zinc hydroxide phosphate [P$\bar{1}$, No. 2] / r2SCAN / cell volume V: 194.4 Å³ / number of atoms in the cell: 18 / volume per atom: 10.80 Å³
Nb$_{2}$Pd$_{3}$Se$_{8}$ [Pbam, No. 55] / PET-MAD-S 1.6 (machine-learned potential) / unit cell volume: 615.8 Å³ / number of atoms in the cell: 26 / volume per atom: 23.68 Å³
Cs$_{3}$NiO$_{6}$ [P$\bar{1}$, No. 2] / r2SCAN+U / unit cell volume: 454.0 Å³ / number of atoms in the cell: 20 / volume per atom: 22.70 Å³
Al$_{2}$O$_{6}$SrTi [I$\bar{4}$2m, No. 121] / SevenNet-0 (machine-learned potential) / volume of the unit cell (Z = 2): 204.2 Å³
C$_{2}$EuRu$_{2}$ [Fddd, No. 70] / PBE+U / unit cell volume: 564.4 Å³ / number of atoms in the cell: 40
Zr2NiCu [Pm] / r2SCAN / volume of the unit cell: 68.08 Å³ / number of atoms in the cell: 4
SrMg7Al5 [Imm2] / r2SCAN / unit-cell volume: 555.4 Å³ / number of formula units Z: 2
CoRh$_{2}$ [C2/m, No. 12] / PBEsol / unit cell volume (12 atoms): 151.3 Å³
Al$_{3}$CoCu [P3m1, No. 156] / SevenNet-0 (machine-learned potential) / cell volume: 70.80 Å³ / number of atoms in the cell: 5
HoIr2 [Fd-3m] / MS2 / cell volume (24 atoms): 414.5 Å³ / volume per atom: 17.27 Å³
GeNi$_{3}$ [Pmmn, No. 59] / PBEsol / cell volume V: 87.61 Å³ / number of formula units Z: 2
CH$_{3}$O$_{2}$N$_{3}$S [P$\bar{1}$, No. 2] / r2SCAN+D4 / volume of the conventional unit cell: 224.0 Å³ / number of atoms in the cell: 20
ordered Ba0.5Ca0.5PbO3 [P4/mmm, tetragonal] / PBEsol / unit cell volume: 152.8 Å³ / number of atoms in the cell: 10
B$_{15}$GaSe$_{16}$ [Cm, No. 8] / r2SCAN+D4 / conventional cell volume (Z = 2): 1076 Å³
Cs5Zr2I2F11 [I4/mmm] / r2SCAN / cell volume V: 1146 Å³ / number of atoms in the cell: 40
Mn3Fe2Co2 [R3m] / MEAM (force field) / unit cell volume (hexagonal axes, 21 atoms): 246.6 Å³
AlF$_{6}$La [C2/m, No. 12] / r2SCAN+rVV10 / cell volume V (16 atoms): 187.7 Å³
AsRbTe$_{2}$ [R3m, No. 160] / TPSS / conventional cell volume (hexagonal axes, Z = 3): 414.1 Å³
AuGeLi$_{2}$ [F$\bar{4}$3m, No. 216] / optB88-vdW / conventional cell volume: 245.9 Å³ / number of formula units Z: 4
BaLa$_{2}$O$_{7}$Ti$_{2}$ [I4/mmm, No. 139] / r2SCAN / unit cell volume (Z = 2): 324.7 Å³
Mo4ZnAlC2 [P-6m2] / HSE06 / cell volume: 104.5 Å³ / number of atoms in the cell: 8 / volume per atom: 13.06 Å³
BaNa$_{2}$Si$_{4}$ [Ima2, No. 46] / r2SCAN / conventional cell volume: 1473 Å³ / number of atoms in the cell: 56
AlInMgTe$_{4}$ [I$\bar{4}$, No. 82] / r2SCAN / unit cell volume: 480.8 Å³ / number of atoms in the cell: 14 / volume per atom: 34.34 Å³
Ag$_{3}$Cl$_{4}$Na [P$\bar{4}$3m, No. 215] / PET-OMat-S (machine-learned potential) / volume of the unit cell (Z = 1): 226.6 Å³